Computed values

According to DFT (r2SCAN), monoclinic Ba7SrGa32O56 (C2, monoclinic) has a total magnetic moment of 0.00 μB/formula unit. At the DFT (r2SCAN) level, rhombohedral YHfN2 (R-3m, rhombohedral) shows a magnetic moment of 0.00 μB per formula unit. At the DFT (PBEsol) level, tetragonal VMnRu2 (P4/mmm, tetragonal) (remark: other calculations of this phase find no net moment) shows a net magnetisation per formula unit of 3.50 μ_B. According to r2SCAN+rVV10, tetragonal LaTlSn2 (P4/mmm, tetragonal) has a total magnetic moment per formula unit of 0.00 μB. According to DFT (r2SCAN), rhombohedral Co3NiAlSi3 (R3, rhombohedral) has a total spin moment per formula unit of 0.00 μB. At the DFT (r2SCAN) level, orthorhombic LaNi6P2 (Cmcm, orthorhombic) shows a total spin moment of 0.00 μB/formula unit. At the r2SCAN+U+rVV10 level, monoclinic Rb2LiTiBr6 (C2/m, monoclinic) shows a total magnetic moment per formula unit of 1.0 μB. According to revPBE, chalcopyrite MnGeP2 (remark: in its own antiferromagnetic order) has a magnetic moment of 0.00 μB/formula unit. According to DFT (r2SCAN), NiAs-type AlP has a total magnetic moment of 0.00 μB per formula unit. At the r2SCAN+rVV10 level, orthorhombic PBr3 (Pnma, orthorhombic) shows a net magnetic moment of 0.00 μB per formula unit. According to DFT (r2SCAN), tetragonal NaGa4 (I4/mmm, tetragonal) has a magnetic moment of 0.00 μB/formula unit. According to r2SCAN+rVV10, monoclinic La4FeCl5 (C2/m, monoclinic) has a magnetic moment of 0.87 μB/formula unit. At the DFT (r2SCAN) level, tetragonal Cu3AsSe4 (I-42m, tetragonal) shows a net magnetic moment of 0.00 μB per formula unit. According to DFT (r2SCAN), BaCuGa (P63/mmc) (remark: the magnetic order is undecided) has a total spin moment per formula unit of 0.00 μB. At the DFT (r2SCAN) level, rhombohedral Cu3Cd2Zn (R-3m, rhombohedral) shows a total magnetic moment of 0.00 μB per formula unit. At the r2SCAN+rVV10 level, monoclinic PdTe4 (P2_1/c, monoclinic) shows a magnetic moment of 0.00 μB/formula unit. According to r2SCAN+U, orthorhombic Ba2CrO4 (Pnma, orthorhombic) has a total spin moment of 0.00 μB/formula unit. According to DFT (LDA), HfVS2Se2 (P-3m1) (remark: another spin order may be lower) has a total magnetic moment of 0.50 μB/formula unit. At the DFT (r2SCAN) level, orthorhombic La4Zn5P (Pmmn, orthorhombic) (remark: the magnetic order is undecided) shows a magnetic moment per formula unit of 1.9 μB. According to DFT (PBEsol), tetragonal Pb2RuTiO6 (I4/m, tetragonal) (remark: another spin order may be lower) has a total spin moment of 1.97 μB per formula unit. According to r2SCAN+rVV10, monoclinic CuTiTeO5 (C2/m, monoclinic) has a total magnetic moment of 0.00 μB per formula unit. According to DFT (LDA), orthorhombic CsKNiCl5 (Imm2, orthorhombic) (remark: another spin order may be lower) has a total spin moment of 1.00 μB/formula unit. At the DFT (PBE) level, rhombohedral HfTaC2 (R-3m, rhombohedral) shows a magnetic moment of 0.00 μB/formula unit. According to hybrid DFT (HSE06), cubic TaIrSi (F-43m, cubic) has a total magnetic moment per formula unit of 0.00 μB. At the r2SCAN+U level, orthorhombic La2Mo2O7 (Pnnm, orthorhombic) shows a magnetic moment of 0.00 μB/formula unit. At the DFT (r2SCAN) level, cubic Mn4Rh4Ir3RuSi4 (P-43m, cubic) (remark: another spin order may be lower) shows a total magnetic moment per formula unit of 19.04 μB. At the r2SCAN+U level, La3NpO7 (P-1) shows a magnetic moment per formula unit of 2.00 μB. According to PBE0, Sr24Ca7MgO32 (R3m) has a magnetic moment per formula unit of 0.00 μB. According to DFT (r2SCAN), orthorhombic Pd3Zn4 (Immm, orthorhombic) has a magnetic moment of 0.00 μB/formula unit. According to r2SCAN+rVV10, Ag2HgSnTe4 (I-4) has a net moment per formula unit of 0.00 μB. At the DFT (r2SCAN) level, MnGeO4 (Cmmm) shows a magnetic moment per formula unit of 0.00 μB. According to WC, tetragonal Hf3ZrCu4 (P4/mmm, tetragonal) (remark: doubtful; another spin order may be lower) has a total spin moment of 1.01 μB per formula unit.